{"formula": "Ga1 Zr2", "sg": "I4/mcm", "xc": "r²SCAN+D3", "unit cell volume (Z = 4) [Å³]": 240.2}
{"formula": "Al3 In1 Mg2 O8", "sg": "Cm", "xc": "HSE06", "cell volume V (28 atoms) [Å³]": 259.0}
{"formula": "Ba1 Cu1 Ga2", "sg": "Cmcm", "xc": "r2SCAN", "volume of the unit cell (Z = 4) [Å³]": 365.3, "volume per atom [Å³]": 22.83}
{"formula": "Co5 In1 Mn6", "sg": "Cmmm", "xc": "r2SCAN", "unit cell volume [Å³]": 309.8, "number of formula units Z": 2}
{"formula": "Ga1 Ni2 Y1", "sg": "R-3m", "xc": "r2SCAN", "cell volume (hexagonal axes) [Å³]": 198.6, "number of atoms in the cell": 12, "volume per atom [Å³]": 16.55}
{"formula": "Cu1 Ga2 Zr6", "sg": "P-62m", "xc": "vdW-DF2", "unit cell volume [Å³]": 193.3, "number of atoms in the cell": 9, "volume per atom [Å³]": 21.48}
{"formula": "HfGeO4", "sg": "Cmmm", "xc": "PET-OMat-S (machine-learned potential)", "volume of the unit cell (Z = 2) [Å³]": 135.1, "volume per atom [Å³]": 11.26}
{"formula": "Ca2 Cu3 Ge1", "sg": "P63/mmc", "xc": "PET-MAD-S 1.6 (machine-learned potential)", "unit-cell volume (12 atoms) [Å³]": 209.3}
{"formula": "As7 Ga6 In1", "sg": "R3m", "xc": "GFN1-xTB (tight binding)", "conventional cell volume (hexagonal axes) [Å³]": 1015, "number of atoms in the cell": 42}
{"formula": "Ba1 Br1 P1 Yb1", "sg": "R3m", "xc": "PBE", "volume of the unit cell (hexagonal axes, 12 atoms) [Å³]": 385.7}
{"formula": "Nb1 Si2 W1", "sg": "P4mm", "xc": "PET-OMAD-S (machine-learned potential)", "unit cell volume (4 atoms) [Å³]": 58.59}
{"formula": "Ge1 Se6 Sn2", "sg": "P-3m1", "xc": "rev-vdW-DF2", "unit cell volume [Å³]": 225.0, "number of atoms in the cell": 9}
{"formula": "HfZrTi2O8", "sg": "I-4", "xc": "MACE-MPA-0 (machine-learned potential)", "unit cell volume [Å³]": 265.1, "number of atoms in the cell": 24}
{"formula": "Cu1 Hg1 O2", "sg": "P3m1", "xc": "PBEsol", "volume of the unit cell [Å³]": 54.50, "number of formula units Z": 1}
{"formula": "In1 N1", "xc": "r²SCAN+D3(BJ)", "conventional cell volume (Z = 2) [Å³]": 61.79, "volume per atom [Å³]": 15.45}
{"formula": "Bi1 In2 Se1", "sg": "R-3m", "xc": "HSE06", "volume of the unit cell (hexagonal axes, 12 atoms) [Å³]": 332.3}
{"formula": "F2 Zr1", "sg": "R3m", "xc": "rVV10", "conventional cell volume (hexagonal axes, Z = 3) [Å³]": 126.5}
{"formula": "C3 Ge2 Si4 Sn1", "sg": "R3m", "xc": "PET-MAD-S 1.6 (machine-learned potential)", "cell volume V (hexagonal axes) [Å³]": 461.6, "number of formula units Z": 3}
{"formula": "Na3Fe3MnO8", "sg": "R-3m", "xc": "PBE+U", "volume of the unit cell (hexagonal axes) [Å³]": 518.9, "number of formula units Z": 3}
{"formula": "Na2SeS", "sg": "P63mc", "xc": "HSE06", "conventional cell volume (8 atoms) [Å³]": 191.9, "volume per atom [Å³]": 23.98}
{"formula": "Mg1 Nb2 Si1", "sg": "C2/m", "xc": "r2SCAN", "unit cell volume [Å³]": 2870, "number of formula units Z": 40}
{"formula": "Mg2GeZn2O5", "sg": "R3m", "xc": "MACE-MPA-0 (machine-learned potential)", "unit cell volume (hexagonal axes, 30 atoms) [Å³]": 393.4}
{"formula": "In2Al2As3N", "sg": "Amm2", "xc": "PET-OMAD-S (machine-learned potential)", "unit cell volume (Z = 2) [Å³]": 347.5}
{"formula": "Ag2Cd2SnSe5", "sg": "C2/m", "xc": "r²SCAN+rVV10", "volume of the unit cell (20 atoms) [Å³]": 444.4, "volume per atom [Å³]": 22.22}
{"formula": "InBN2", "sg": "P3m1", "xc": "optB88-vdW", "unit cell volume (4 atoms) [Å³]": 43.53}
{"formula": "Co1 Pt1 Si1", "sg": "P4/nmm", "xc": "PBEsol", "unit-cell volume (Z = 2) [Å³]": 74.71}
{"formula": "Cu3 La1 O1 P1", "sg": "P4/nmm", "xc": "r²SCAN+rVV10", "unit cell volume [Å³]": 181.0, "number of atoms in the cell": 12}
{"formula": "RbCr4O8", "sg": "I4/m", "xc": "r²SCAN+U", "unit cell volume [Å³]": 285.7, "number of formula units Z": 2}
{"formula": "In1 Ti2", "sg": "Cmcm", "xc": "HSE06", "cell volume (Z = 4) [Å³]": 219.2}
{"formula": "Ce5 Ga2 Ge1", "sg": "I4/mcm", "xc": "r2SCAN", "unit cell volume [Å³]": 860.2, "number of formula units Z": 4}
{"formula": "BaSrAgBi", "sg": "F-43m", "xc": "PBEsol+D3", "unit cell volume (16 atoms) [Å³]": 525.4}
{"formula": "γ-TiAl", "sg": "P4/mmm", "xc": "PBE", "volume of the unit cell [Å³]": 32.42, "number of formula units Z": 1}